With hybrid DFT (HSE06), we obtain for AgCdInPo3 [Cm] a calculated Eg of 0.00 eV.
Calculations on Ti3Am2O8 [C2/m, No. 12] with r2SCAN+U yield an Am-6d N(EF) per eV per Am atom of 0.017, an Am-5f N(EF) per eV per Am atom of 0.90, a Ti-3d N(EF) per eV per Ti atom of 0.11 and an O-2p N(EF) per eV per O atom of 0.016.
With r2SCAN+rVV10, we obtain for Sb2Se3(100)/Ba4As2O(001) a W_sep of 0.76 J/m2, a minimum interfacial distance of 2.51 Å and an interface dipole potential step ΔV of 1.09 eV.
With r2SCAN+U+rVV10, we obtain for CsGeVCl6 [P312, No. 149] a minimum vanadium–chlorine bond distance d_min of 2.40 Å, a minimum germanium–chlorine bond distance d_min of 2.63 Å and a minimum cesium–chlorine bond distance d_min of 3.42 Å.
Calculations on AlPd6Ba2As [R-3m, No. 166] with DFT (r2SCAN) yield an elastic stiffness C11 of 133 GPa, an elastic stiffness C12 of 67.2 GPa, an elastic stiffness C13 of 67.4 GPa, an elastic stiffness C33 of 109 GPa, an elastic stiffness C44 of 15.7 GPa and an elastic stiffness C14 of -8.6 GPa.
With DFT (r2SCAN), we obtain for Au5Pd6Ge [Immm, No. 71] an unscreened Drude ħω_p of 5.01 eV, a lowest bare plasma energy over all polarisations of 4.82 eV, a −ε1/ε2 at 633 nm of 0.48, a solar absorptivity of the opaque material of 36 %, a luminous transmittance of a 10 nm thick film of 28 % and a hyperbolic window width of 0.00 eV.
Calculations on Mg6Ni [P-1] with PBEsol+DMFT at 600 K with a fixed double counting, paramagnetic yield a band gap of the paramagnetic state from DMFT of 0.0 eV, a m*/m_band (DMFT) of 1.06, an electronic specific heat coefficient γ per formula unit from dynamical mean-field theory of 5.3 mJ/(mol K²), a largest DMFT instantaneous local moment m_inst along the spin quantisation axis of 0.83 Bohr magnetons and a maximum single-axis long-lived local moment of the paramagnetic phase from DMFT of 0.03 Bohr magnetons.
Calculations on Cu3AsSe2S2 [C2, No. 5] with DFT (r2SCAN) yield an elastic stiffness C11 of 112 GPa, an elastic stiffness C12 of 60.9 GPa, an elastic stiffness C13 of 47.3 GPa, an elastic stiffness C22 of 99.2 GPa, an elastic stiffness C23 of 61.2 GPa and an elastic stiffness C33 of 116 GPa.